Computed values

When monoclinic Na3YSc2S6 (C2/m) is calculated with r2SCAN meta-GGA, the m*_DOS (electrons) is 1.6 m_e, the effective density of states for electrons at T = 300 K is 5.1e+19 per cm³, the E_CB2 − E_CB1 is 0.24 eV, the mh* is 0.83 m_e, the m*_DOS,h is 1.7 m_e and the effective density of states in the valence band at 300 K is 5.6e+19 per cm³.
When RbAgTiCl6 (P312) is calculated with r²SCAN+rVV10, the m*_DOS (electrons) is 5.6 m_e, the effective density of states for electrons at T = 300 K is 3.4e+20 per cm³, the E_CB2 − E_CB1 is 0.09 eV, the mh* is 10 m_e, the m*_DOS,h is 12 m_e and the effective density of states in the valence band at 300 K is 9.8e+20 per cm³.
We ran r2SCAN meta-GGA on tetragonal LiZn2InS4 (I-42m) and found that its m*_DOS (electrons) is 0.26 m_e, its effective density of states for electrons at T = 300 K is 3.3e+18 per cm³, its E_CB2 − E_CB1 is 1.22 eV, its mh* is 0.94 m_e, its m*_DOS,h is 2.5 m_e and its effective density of states in the valence band at 300 K is 1e+20 per cm³.
We ran r2SCAN meta-GGA on cubic Ba2NF (Fd-3m) and found that its m*_DOS (electrons) is 0.61 m_e, its effective density of states for electrons at T = 300 K is 1.2e+19 per cm³, its E_CB2 − E_CB1 is 0.11 eV, its mh* is 3.8 m_e, its m*_DOS,h is 6.6 m_e and its effective density of states in the valence band at 300 K is 4.2e+20 per cm³.
We ran r²SCAN+rVV10 on monoclinic RuHCl6 (C2/m) and found that its m*_DOS (electrons) is 5.3 m_e, its effective density of states for electrons at T = 300 K is 3.1e+20 per cm³, its ΔE to next CB (same spin) is 0.03 eV, its mh* is 2.8 m_e, its m*_DOS,h is 3.2 m_e and its effective density of states in the valence band at 300 K is 1.4e+20 per cm³.
When MgHfO3 (Pnma) is calculated with r2SCAN meta-GGA, the m*_DOS (electrons) is 1.8 m_e, the effective density of states for electrons at T = 300 K is 5.9e+19 per cm³, the E_CB2 − E_CB1 is 0.00 eV, the mh* is 1.1 m_e, the m*_DOS,h is 1.0 m_e and the effective density of states in the valence band at 300 K is 2.6e+19 per cm³.
When cubic Fr2NaGaCl6 (Fm-3m) is calculated with r²SCAN+rVV10, the m*_DOS (electrons) is 0.48 m_e, the effective density of states for electrons at T = 300 K is 8.2e+18 per cm³, the E_CB2 − E_CB1 is 3.21 eV, the mh* is 2.7 m_e, the m*_DOS,h is 9.7 m_e and the effective density of states in the valence band at 300 K is 7.6e+20 per cm³.
We ran r²SCAN+rVV10 on orthorhombic SrThS3 (Pnma) and found that its m*_DOS (electrons) is 1.2 m_e, its effective density of states for electrons at T = 300 K is 3.1e+19 per cm³, its E_CB2 − E_CB1 is 0.11 eV, its mh* is 1.1 m_e, its m*_DOS,h is 1.1 m_e and its effective density of states in the valence band at 300 K is 2.8e+19 per cm³.
We ran r2SCAN meta-GGA on orthorhombic CsY2Ag3S5 (Cmcm) and found that its m*_DOS (electrons) is 0.31 m_e, its effective density of states for electrons at T = 300 K is 4.3e+18 per cm³, its E_CB2 − E_CB1 is 0.38 eV, its mh* is 0.80 m_e, its m*_DOS,h is 0.95 m_e and its effective density of states in the valence band at 300 K is 2.3e+19 per cm³.
We ran r²SCAN+U on rhombohedral Ra2MnB6O12 (R-3) and found that its m*_DOS (electrons) is 0.30 m_e, its effective density of states for electrons at T = 300 K is 4.1e+18 per cm³, its ΔE to next CB (same spin) is 1.20 eV, its energy separation to the opposite-spin conduction band minimum is 0.10 eV, its mh* is 6.0 m_e and its m*_DOS,h is 6.3 m_e.
We ran r2SCAN meta-GGA on Fe3Ga2Si3 (P-1) and found that its m*_DOS (electrons) is 12 m_e, its effective density of states for electrons at T = 300 K is 1e+21 per cm³, its ΔE to next CB (same spin) is 0.08 eV, its mh* is 0.68 m_e, its m*_DOS,h is 0.72 m_e and its effective density of states in the valence band at 300 K is 1.5e+19 per cm³.
When tetragonal Cd(BH4)2 (P4_2nm) is calculated with r2SCAN meta-GGA, the m*_DOS (electrons) is 0.43 m_e, the effective density of states for electrons at T = 300 K is 7e+18 per cm³, the E_CB2 − E_CB1 is 1.30 eV, the mh* is 1.7 m_e, the m*_DOS,h is 3.2 m_e and the effective density of states in the valence band at 300 K is 1.4e+20 per cm³.
When tetragonal Ba3Pa2As2O5 (I4/mmm) is calculated with r2SCAN meta-GGA, the m*_DOS (electrons) is 13 m_e, the effective density of states for electrons at T = 300 K is 1.2e+21 per cm³, the E_CB2 − E_CB1 is 0.00 eV, the mh* is 0.58 m_e, the m*_DOS,h is 1.7 m_e and the effective density of states in the valence band at 300 K is 5.6e+19 per cm³.
When trigonal Sr3O(OH)4 (P-3m1) is calculated with r²SCAN+rVV10, the m*_DOS (electrons) is 0.48 m_e, the effective density of states for electrons at T = 300 K is 8.3e+18 per cm³, the E_CB2 − E_CB1 is 0.82 eV, the mh* is 5.7 m_e, the m*_DOS,h is 8.4 m_e and the effective density of states in the valence band at 300 K is 6.1e+20 per cm³.
We ran r²SCAN+rVV10 on Cs2HfI6 (Fm-3m) and found that its m*_DOS (electrons) is 5.0 m_e, its effective density of states for electrons at T = 300 K is 2.8e+20 per cm³, its E_CB2 − E_CB1 is 0.00 eV, its mh* is 1.1 m_e, its m*_DOS,h is 4.4 m_e and its effective density of states in the valence band at 300 K is 2.3e+20 per cm³.
We ran r²SCAN+rVV10 on Cs3Sm2HoTe6 (C2/m) and found that its m*_DOS (electrons) is 1.2 m_e, its effective density of states for electrons at T = 300 K is 3.3e+19 per cm³, its E_CB2 − E_CB1 is 0.28 eV, its mh* is 0.53 m_e, its m*_DOS,h is 1.1 m_e and its effective density of states in the valence band at 300 K is 2.8e+19 per cm³.
We ran r²SCAN+rVV10 on orthorhombic Na2ZnSn2S6 (Fdd2) and found that its m*_DOS (electrons) is 0.32 m_e, its effective density of states for electrons at T = 300 K is 4.6e+18 per cm³, its E_CB2 − E_CB1 is 0.50 eV, its mh* is 2.4 m_e, its m*_DOS,h is 3.8 m_e and its effective density of states in the valence band at 300 K is 1.8e+20 per cm³.
We ran r2SCAN meta-GGA on monoclinic BaY2Si3O10 (P2_1/m) and found that its m*_DOS (electrons) is 0.48 m_e, its effective density of states for electrons at T = 300 K is 8.3e+18 per cm³, its E_CB2 − E_CB1 is 0.44 eV, its mh* is 6.6 m_e, its m*_DOS,h is 8.6 m_e and its effective density of states in the valence band at 300 K is 6.3e+20 per cm³.
We ran r2SCAN meta-GGA on tetragonal Ca2Al(SO4)2ClF2·4H2O (I4/m) and found that its m*_DOS (electrons) is 0.51 m_e, its effective density of states for electrons at T = 300 K is 9.2e+18 per cm³, its E_CB2 − E_CB1 is 1.42 eV, its mh* is 26 m_e, its m*_DOS,h is 25 m_e and its effective density of states in the valence band at 300 K is 3.1e+21 per cm³.
When monoclinic C14H12Br2O2 (C2/c) is calculated with r²SCAN+rVV10, the m*_DOS (electrons) is 6.7 m_e, the effective density of states for electrons at T = 300 K is 4.3e+20 per cm³, the E_CB2 − E_CB1 is 0.01 eV, the mh* is 8.7 m_e, the m*_DOS,h is 13 m_e and the effective density of states in the valence band at 300 K is 1.2e+21 per cm³.
When SmMn2O5 (Pbam) is calculated with r²SCAN+U, the m*_DOS (electrons) is 5.1 m_e, the effective density of states for electrons at T = 300 K is 2.9e+20 per cm³, the ΔE to next CB (same spin) is 0.00 eV, the mh* is 6.7 m_e, the m*_DOS,h is 6.9 m_e and the effective density of states in the valence band at 300 K is 4.6e+20 per cm³.
We ran r2SCAN meta-GGA on KIn3O2F6 (P-3m1) and found that its m*_DOS (electrons) is 0.58 m_e, its effective density of states for electrons at T = 300 K is 1.1e+19 per cm³, its E_CB2 − E_CB1 is 3.66 eV, its mh* is 7.2 m_e, its m*_DOS,h is 9.8 m_e and its effective density of states in the valence band at 300 K is 7.7e+20 per cm³.
We ran r2SCAN meta-GGA on ScAm2TaO7 (Imma) and found that its m*_DOS (electrons) is 7.6 m_e, its effective density of states for electrons at T = 300 K is 5.2e+20 per cm³, its ΔE to next CB (same spin) is 0.01 eV, its energy separation to the opposite-spin conduction band minimum is 1.61 eV, its mh* is 2.0 m_e and its m*_DOS,h is 1.3 m_e.
When Pu(TeO3)2 (P21/c) is calculated with r2SCAN meta-GGA, the m*_DOS (electrons) is 15 m_e, the effective density of states for electrons at T = 300 K is 1.4e+21 per cm³, the ΔE to next CB (same spin) is 0.00 eV, the energy separation to the opposite-spin conduction band minimum is 0.99 eV, the mh* is 5.2 m_e and the m*_DOS,h is 7.2 m_e.
When rhombohedral KNaHg2Br6 (R-3) is calculated with r²SCAN+rVV10, the m*_DOS (electrons) is 0.54 m_e, the effective density of states for electrons at T = 300 K is 9.9e+18 per cm³, the E_CB2 − E_CB1 is 0.71 eV, the mh* is 2.4 m_e, the m*_DOS,h is 4.6 m_e and the effective density of states in the valence band at 300 K is 2.4e+20 per cm³.
We ran r²SCAN+rVV10 on orthorhombic LiPuSbS4 (Imma) and found that its m*_DOS (electrons) is 9.8 m_e, its effective density of states for electrons at T = 300 K is 7.7e+20 per cm³, its ΔE to next CB (same spin) is 0.00 eV, its mh* is 0.66 m_e, its m*_DOS,h is 0.72 m_e and its effective density of states in the valence band at 300 K is 1.5e+19 per cm³.
When orthorhombic CaB2S4 (Pbcn) is calculated with r2SCAN meta-GGA, the m*_DOS (electrons) is 2.6 m_e, the effective density of states for electrons at T = 300 K is 1e+20 per cm³, the E_CB2 − E_CB1 is 0.00 eV, the mh* is 1.0 m_e, the m*_DOS,h is 3.4 m_e and the effective density of states in the valence band at 300 K is 1.5e+20 per cm³.
When trigonal KMgNpCl6 (P-31c) is calculated with r²SCAN+rVV10, the m*_DOS (electrons) is 24 m_e, the effective density of states for electrons at T = 300 K is 2.9e+21 per cm³, the ΔE to next CB (same spin) is 0.00 eV, the energy separation to the opposite-spin conduction band minimum is 0.84 eV, the m*_DOS,h is 23 m_e and the effective density of states in the valence band at 300 K is 2.7e+21 per cm³.
We ran r²SCAN+rVV10 on monoclinic Fr2SiS4 (C2/m) and found that its m*_DOS (electrons) is 3.0 m_e, its effective density of states for electrons at T = 300 K is 1.3e+20 per cm³, its E_CB2 − E_CB1 is 0.15 eV, its mh* is 1.7 m_e, its m*_DOS,h is 3.4 m_e and its effective density of states in the valence band at 300 K is 1.6e+20 per cm³.
When Cs2NaAlSb2 (Ibam) is calculated with r²SCAN+rVV10, the m*_DOS (electrons) is 0.85 m_e, the effective density of states for electrons at T = 300 K is 2e+19 per cm³, the E_CB2 − E_CB1 is 0.26 eV, the mh* is 1.6 m_e, the m*_DOS,h is 3.2 m_e and the effective density of states in the valence band at 300 K is 1.4e+20 per cm³.
We ran r2SCAN meta-GGA on monoclinic K3Tl2InO6 (C2/m) and found that its m*_DOS (electrons) is 0.34 m_e, its effective density of states for electrons at T = 300 K is 4.9e+18 per cm³, its E_CB2 − E_CB1 is 2.85 eV, its mh* is 3.0 m_e, its m*_DOS,h is 9.6 m_e and its effective density of states in the valence band at 300 K is 7.4e+20 per cm³.
When hexagonal BaSn3O4 (P-62c) is calculated with r2SCAN meta-GGA, the m*_DOS (electrons) is 0.63 m_e, the effective density of states for electrons at T = 300 K is 1.3e+19 per cm³, the E_CB2 − E_CB1 is 0.09 eV, the mh* is 1.1 m_e, the m*_DOS,h is 1.8 m_e and the effective density of states in the valence band at 300 K is 6.1e+19 per cm³.